NiAuSn (space group F-43m); r²SCAN; unit cell volume: 216.7 Å³; number of formula units Z: 4
tetragonal silver nickel vanadium sulfide (AgNi₂VS₄) (space group P4̄2m); MACE-MPA-0 (machine-learned potential); unit cell volume (Z = 1): 168.1 Å³; volume per atom: 21.01 Å³
monoclinic lanthanum yttrium iridium oxide (LaY₅Ir₂O₁₄) (space group C2/m); SevenNet-0 (machine-learned potential); unit cell volume: 588.8 Å³; number of formula units Z: 2
tetragonal Ta-Ga compound Ta₂Ga (space group I4/mmm); PET-OMat-S (machine-learned potential); unit cell volume: 104.1 Å³; number of formula units Z: 2
MoIrAl (space group Imma); r2SCAN+SOC; unit cell volume: 175.9 Å³; number of atoms in the cell: 12; volume per atom: 14.66 Å³
MgBeSi2P4 (space group I-4); HSE06; unit cell volume (Z = 2): 297.8 Å³
YNbGa (space group P4/nmm); PBEsol; unit cell volume (6 atoms): 126.7 Å³
orthorhombic Ca₄Au₄As₃P (space group Fmm2); PET-OMAD-S (machine-learned potential); unit cell volume: 1043 Å³; number of formula units Z: 4
Sn4As6P (space group Cc); r2SCAN+rVV10; unit cell volume: 1154 Å³; number of formula units Z: 4
witherite (BaCO3) (space group Pnma); r²SCAN; unit cell volume: 305.2 Å³; number of formula units Z: 4
η-Cu₂In (space group P6₃/mmc); PBE; unit cell volume (Z = 2): 93.31 Å³
cubic rubidium cadmium fluoride (RbCdF₃) (space group Pm3̄m); revPBE+D3; unit cell volume: 93.11 Å³; number of atoms in the cell: 5
C6H4Cl2O2S (space group P21/c); r2SCAN+rVV10; unit cell volume: 752.4 Å³; number of atoms in the cell: 60
rhombohedral indium tin phosphide (In₂SnP₂) (space group R3m); r²SCAN; unit cell volume (hexagonal axes, 30 atoms): 828.6 Å³
HgIn2Se3 (space group C2/m); r2SCAN+rVV10; unit cell volume: 749.3 Å³; number of atoms in the cell: 24
cubic rubidium actinium palladium oxide (RbAcPd₆O₈) (space group Pm3̄); r²SCAN; unit cell volume: 209.6 Å³; number of atoms in the cell: 16; volume per atom: 13.10 Å³